Computed values

With DFT (r2SCAN), we obtain for Th₅Sn₃ (space group P6₃/mcm, #193) a unit cell volume (Z = 2) of 500.6 Å³.
Calculations on L12 TiPt₃ with PET-OMat-S (machine-learned potential) yield a unit cell volume (4 atoms) of 61.39 Å³ and a volume per atom of 15.35 Å³.